optB86b-vdW gives Zr2PTe2 (R-3m) a cell volume (hexagonal axes) of 369.6 Å³ and a number of atoms in the cell of 15.
PET-OMat-S+D3(BJ) (machine-learned potential) gives zinc diarsenide (Pna2₁) a cell volume of 280.6 Å³ and a number of atoms in the cell of 12.
GGA-PBEsol gives AgAuAl₂S₄ (P222₁) a cell volume of 328.5 Å³ and a number of atoms in the cell of 16.
PET-OMat-S+D3(BJ) (machine-learned potential) predicts that CH₂N₄ (P1) has a cell volume (Z = 1) of 75.04 Å³ and a volume per atom of 10.72 Å³.